DFT results

Compound & Symmetry & Theory & Result \\
\hline
NaY$_{3}$SiS$_{7}$ & P6$_{3}$, #173 & r²SCAN & 1D u$_{rms}$(Na) at 0 K 0.058 Å; 1D u$_{rms}$(Y) at 0 K 0.041 Å; 1D u$_{rms}$(Si) at 0 K 0.047 Å; 1D u$_{rms}$(S) at 0 K 0.051 Å \\
Mn$_{5}$CrO$_{12}$ & C2/m, #12 & r²SCAN+U+rVV10 & 1D u$_{rms}$(Mn) at 0 K 0.036 Å; 1D u$_{rms}$(Cr) at 0 K 0.040 Å; 1D u$_{rms}$(O) at 0 K 0.051 Å \\